Simulation summary

At the r2SCAN meta-GGA level, AgOs(PO4)2 [C2/m] shows a Curie–Weiss temperature of -302 K.